Calculated properties

Ge1 Se2 Sr1 (P2$_{1}$/c) / HSE06+D3 / net magnetic moment 0.00 μB/formula unit